Computed values

crystal & space group & functional & result \\
\hline
Sr10Co2Fe3Mo5O30 & P-1 & r2SCAN+U & main component Vzz of the EFG tensor at Co 10.2 ×10²¹ V/m²; EFG asymmetry (Co) 0.22; Co quadrupolar coupling magnitude 104 MHz; highest Co NQR frequency 22.1 MHz \\
Ca2MgAu6 & P-3m1 & DFT (r2SCAN) & main component Vzz of the EFG tensor at Ca 0.68 ×10²¹ V/m²; EFG asymmetry (Ca) 0.00; Ca quadrupolar coupling magnitude 0.669 MHz; highest Ca NQR frequency 0.143 MHz; main component Vzz of the EFG tensor at Mg -1.45 ×10²¹ V/m²; EFG asymmetry (Mg) 0.00 \\
Sr4LaSe5 & I4/mmm & r2SCAN+rVV10 & main component Vzz of the EFG tensor at La -1.55 ×10²¹ V/m²; EFG asymmetry (La) 0.00; La quadrupolar coupling magnitude 7.71 MHz; highest La NQR frequency 1.65 MHz \\
Ti2MoSi & P4/mmm & DFT (r2SCAN) & main component Vzz of the EFG tensor at Ti -5.36 ×10²¹ V/m²; EFG asymmetry (Ti) 0.18; Ti quadrupolar coupling magnitude 32.0 MHz; highest Ti NQR frequency 6.84 MHz; main component Vzz of the EFG tensor at Mo -4.89 ×10²¹ V/m²; EFG asymmetry (Mo) 0.00 \\
Rb2Cu2TiS4 & P4_2/mcm & DFT (r2SCAN) & main component Vzz of the EFG tensor at Rb -2.59 ×10²¹ V/m²; EFG asymmetry (Rb) 0.44; Rb quadrupolar coupling magnitude 8.36 MHz; highest Rb NQR frequency 4.31 MHz; main component Vzz of the EFG tensor at Cu 1.80 ×10²¹ V/m²; EFG asymmetry (Cu) 0.38 \\
Ru2Ga & I4/mmm & DFT (r2SCAN) & main component Vzz of the EFG tensor at Ru -1.19 ×10²¹ V/m²; EFG asymmetry (Ru) 0.00; Ru quadrupolar coupling magnitude 13.2 MHz; highest Ru NQR frequency 3.97 MHz; main component Vzz of the EFG tensor at Ga -7.53 ×10²¹ V/m²; EFG asymmetry (Ga) 0.00 \\
PbSc2S4 & Pnma & DFT (r2SCAN) & main component Vzz of the EFG tensor at Pb 2.28 ×10²¹ V/m²; EFG asymmetry (Pb) 0.20 \\
AgS2O6F2 & P-1 & r2SCAN+rVV10 & main component Vzz of the EFG tensor at Ag -16.3 ×10²¹ V/m²; EFG asymmetry (Ag) 0.03; main component Vzz of the EFG tensor at S 8.10 ×10²¹ V/m²; EFG asymmetry (S) 0.32; S quadrupolar coupling magnitude 13.6 MHz; highest S NQR frequency 6.91 MHz \\
Mg3Rh2Pt & P4/mmm & DFT (r2SCAN) & main component Vzz of the EFG tensor at Rh 0.63 ×10²¹ V/m²; EFG asymmetry (Rh) 0.00 \\
BaSrAm2O6 & P2_1/m & DFT (r2SCAN) & main component Vzz of the EFG tensor at Ba -6.42 ×10²¹ V/m²; EFG asymmetry (Ba) 0.31; Ba quadrupolar coupling magnitude 36.7 MHz; highest Ba NQR frequency 18.6 MHz; main component Vzz of the EFG tensor at Sr -6.48 ×10²¹ V/m²; EFG asymmetry (Sr) 0.12 \\
SrCaLa2Se4 & P2/m & r2SCAN+rVV10 & main component Vzz of the EFG tensor at Sr 0.32 ×10²¹ V/m²; EFG asymmetry (Sr) 0.94; Sr quadrupolar coupling magnitude 2.36 MHz; highest Sr NQR frequency 0.364 MHz; main component Vzz of the EFG tensor at Ca 0.11 ×10²¹ V/m²; EFG asymmetry (Ca) 0.14 \\
MnPt8Al2 & C2/m & DFT (r2SCAN) & main component Vzz of the EFG tensor at Mn -2.76 ×10²¹ V/m²; EFG asymmetry (Mn) 0.17; Mn quadrupolar coupling magnitude 22.0 MHz; highest Mn NQR frequency 6.56 MHz; main component Vzz of the EFG tensor at Al -1.44 ×10²¹ V/m²; EFG asymmetry (Al) 0.25 \\
LiPbMnO4 & Imma & r2SCAN+U & main component Vzz of the EFG tensor at Li 0.09 ×10²¹ V/m²; EFG asymmetry (Li) 0.67; Li quadrupolar coupling magnitude 0.087 MHz; highest Li NQR frequency 0.047 MHz; main component Vzz of the EFG tensor at Pb -21.0 ×10²¹ V/m²; EFG asymmetry (Pb) 0.96 \\
Ti3C2Bi & P6_3/mmc & DFT (r2SCAN) & main component Vzz of the EFG tensor at C 0.52 ×10²¹ V/m²; EFG asymmetry (C) 0.00; main component Vzz of the EFG tensor at Bi -57.8 ×10²¹ V/m²; EFG asymmetry (Bi) 0.00; Bi quadrupolar coupling magnitude 590 MHz; highest Bi NQR frequency 98.4 MHz \\
L12 Ni3Pd & Pm-3m & DFT (r2SCAN) & main component Vzz of the EFG tensor at Ni -0.20 ×10²¹ V/m²; EFG asymmetry (Ni) 0.00; Ni quadrupolar coupling magnitude 0.775 MHz; highest Ni NQR frequency 0.387 MHz; main component Vzz of the EFG tensor at Pd 0.00 ×10²¹ V/m² \\
TaRu3Si2 & P4/mmm & DFT (r2SCAN) & main component Vzz of the EFG tensor at Ta 11.7 ×10²¹ V/m²; EFG asymmetry (Ta) 0.00; Ta quadrupolar coupling magnitude 894 MHz; highest Ta NQR frequency 191 MHz; main component Vzz of the EFG tensor at Si -0.68 ×10²¹ V/m²; EFG asymmetry (Si) 0.00 \\
Nb4Ir5In & P4/mmm & DFT (r2SCAN) & main component Vzz of the EFG tensor at In -2.87 ×10²¹ V/m²; EFG asymmetry (In) 0.00; In quadrupolar coupling magnitude 53.5 MHz; highest In NQR frequency 8.92 MHz \\
LaMgCu2Zn & I-4m2 & DFT (r2SCAN) & main component Vzz of the EFG tensor at Zn -3.27 ×10²¹ V/m²; EFG asymmetry (Zn) 0.00; Zn quadrupolar coupling magnitude 9.64 MHz; highest Zn NQR frequency 2.89 MHz \\
Co5Ga & C2/m & DFT (r2SCAN) & main component Vzz of the EFG tensor at Ga -0.17 ×10²¹ V/m²; EFG asymmetry (Ga) 0.77; Ga quadrupolar coupling magnitude 0.717 MHz; highest Ga NQR frequency 0.393 MHz \\
Ta3Ga2 & P4/mbm & DFT (r2SCAN) & main component Vzz of the EFG tensor at Ga -2.75 ×10²¹ V/m²; EFG asymmetry (Ga) 0.12; Ga quadrupolar coupling magnitude 11.4 MHz; highest Ga NQR frequency 5.70 MHz \\
C11H8Cl2N2OZn & C2/c & r2SCAN+rVV10 & main component Vzz of the EFG tensor at N -6.18 ×10²¹ V/m²; EFG asymmetry (N) 0.07; N quadrupolar coupling magnitude 3.05 MHz; highest N NQR frequency 2.35 MHz; main component Vzz of the EFG tensor at Zn -1.79 ×10²¹ V/m²; EFG asymmetry (Zn) 0.68 \\
LiPuOSe & P4/nmm & DFT (r2SCAN) & main component Vzz of the EFG tensor at Li -0.041 ×10²¹ V/m²; EFG asymmetry (Li) 0.22; Li quadrupolar coupling magnitude 0.040 MHz; highest Li NQR frequency 0.020 MHz; main component Vzz of the EFG tensor at O -0.88 ×10²¹ V/m²; EFG asymmetry (O) 0.76 \\
Cm(OH)3 & P6_3/m & DFT (r2SCAN) & main component Vzz of the EFG tensor at O 12.8 ×10²¹ V/m²; EFG asymmetry (O) 0.05; O quadrupolar coupling magnitude 7.95 MHz; highest O NQR frequency 2.38 MHz; main component Vzz of the EFG tensor at H 4.53 ×10²¹ V/m²; EFG asymmetry (H) 0.01 \\
Y4AuAl12 & Im-3m & DFT (r2SCAN) & main component Vzz of the EFG tensor at Y 5.79 ×10²¹ V/m²; EFG asymmetry (Y) 0.00; main component Vzz of the EFG tensor at Au 0.00 ×10²¹ V/m² \\